Calculated properties

Crystal, Symmetry, Theory, Result
Rb2SeO4, Pnma, DFT (r2SCAN), dE_g/dP 105 meV/GPa; calculated hydrostatic deformation potential of the gap (dE_g/dlnV) -2.83 eV; calculated aV (lowest direct gap) -2.83 eV; modulus of hydrostatic compression 27.0 GPa
tapiolite-(Mn) (MnTa2O6), -, r2SCAN+U, dE_g/dP -29.0 meV/GPa; calculated hydrostatic deformation potential of the gap (dE_g/dlnV) 5.67 eV; calculated aV (lowest direct gap) 5.67 eV; d ln M/d ln V 0.12; modulus of hydrostatic compression 195 GPa
VFe4AlSi2, R-3m, DFT (r2SCAN), dE_g/dP 3.2 meV/GPa; calculated hydrostatic deformation potential of the gap (dE_g/dlnV) -0.85 eV; calculated aV (lowest direct gap) -1.09 eV; modulus of hydrostatic compression 262 GPa
Tl2Hg3S4, C2/c, r2SCAN+rVV10, dE_g/dP -65.3 meV/GPa; calculated hydrostatic deformation potential of the gap (dE_g/dlnV) 1.68 eV; calculated aV (lowest direct gap) 1.83 eV; modulus of hydrostatic compression 25.7 GPa